* NaCuTiS₃ (Pnma, no. 62): r²SCANh total magnetic moment per formula unit 0.00 μB